First-principles data

Formula	Symmetry	Functional	Result
CsCl-type AgGd	-	LDA	cell volume 45.45 Å³; number of formula units Z 1
NbNi₄	I4/m, #87	PET-OMat-S (machine-learned potential)	cell volume (Z = 2) 121.1 Å³; volume per atom 12.11 Å³
La4RhTe2Se	P2/m	r2SCAN+rVV10	cell volume V (8 atoms) 246.6 Å³; volume per atom 30.82 Å³
La₃NTe	Cmcm, #63	PBEsol	unit cell volume (20 atoms) 510.6 Å³
Mg2Sc2Ti	I4/mmm	PBEsol	volume of the unit cell (10 atoms) 214.2 Å³
Ti₂MnNiPt₂Al₂	P4̄m2, #115	r²SCAN	cell volume (8 atoms) 110.0 Å³; volume per atom 13.75 Å³
Ta₃Nb₄Rh	P4/mmm, #123	r²SCAN	cell volume (Z = 1) 139.6 Å³
Ag₂TaNb₅O₁₆	P1, #1	r²SCAN	cell volume V (24 atoms) 301.2 Å³
K2PbF6	P31c	r²SCAN	volume of the unit cell (Z = 2) 302.4 Å³; volume per atom 16.80 Å³
HfTiMoPt	P4mm, #99	PBEsol	volume of the conventional unit cell 65.88 Å³; number of atoms in the cell 4
BaCuAlSi₂S₇	P3₁, #144	r²SCAN	unit cell volume 790.6 Å³; number of atoms in the cell 36; volume per atom 21.96 Å³
sulvanite-type Cu₃VTe₄	-	r²SCAN	volume of the conventional unit cell 206.1 Å³; number of atoms in the cell 8
In₃P₂As	C222, #21	PET-OMAD-S (machine-learned potential)	conventional cell volume (Z = 4) 631.6 Å³
Zr5Pb3O	P63/mcm	r²SCAN	unit cell volume 369.4 Å³; number of atoms in the cell 18; volume per atom 20.52 Å³
Pd₅Ni₇	C2/m, #12	PBEsol	cell volume V 295.6 Å³; number of atoms in the cell 24
K₃La₂PrS₆	C2/m, #12	r2SCAN+rVV10	unit cell volume 682.1 Å³; number of atoms in the cell 24
UGa2	P6/mmm	r²SCAN	volume of the unit cell 63.87 Å³; number of formula units Z 1
Lu₂Ru₃Pt	R3̄m, #166	PBEsol	unit cell volume (hexagonal axes, 18 atoms) 304.7 Å³
SrI₂	Pbcn, #60	r2SCAN+rVV10	unit-cell volume 554.3 Å³; number of atoms in the cell 12
trigonal Te	P3₁21, #152	PBEsol	conventional cell volume 96.11 Å³; number of atoms in the cell 3
tetragonal SnF₂	-	PET-OMAD-S (machine-learned potential)	unit-cell volume (12 atoms) 210.4 Å³
Sc₆TaVO₂	Fm3̄m, #225	LDA	unit cell volume (40 atoms) 638.3 Å³
InGaZnO4	R3m	PBE+D3(BJ)	cell volume V (hexagonal axes) 253.6 Å³; number of formula units Z 3
Li4AsP3Se8	Cm	r²SCAN	unit cell volume 702.4 Å³; number of formula units Z 2; volume per atom 21.95 Å³
K₂AuBiI₆	Fm3̄m, #225	PBEsol	volume of the unit cell 1668 Å³; number of atoms in the cell 40
Ba₄AgO	Cmcm, #63	r²SCAN	unit cell volume (Z = 4) 1079 Å³; volume per atom 44.95 Å³
Ra₂ScGaO₅	P6̄m2, #187	r²SCAN	cell volume (18 atoms) 313.6 Å³
PbZnS₂	I4/mcm, #140	PET-OMAD-S (machine-learned potential)	cell volume (16 atoms) 324.0 Å³; volume per atom 20.25 Å³
SrIn₅Pd₂	Immm, #71	HSE06	cell volume (Z = 2) 379.3 Å³; volume per atom 23.71 Å³
C₂H₉AsN₄O₄S	P1̄, #2	r2SCAN+rVV10	volume of the unit cell (Z = 2) 428.8 Å³
Be₆Te₅O	P31m, #157	PET-OMAD-S (machine-learned potential)	unit cell volume (Z = 1) 224.9 Å³
La₄Bi₃N₂	C2/m, #12	r2SCAN+rVV10	volume of the unit cell 545.8 Å³; number of formula units Z 2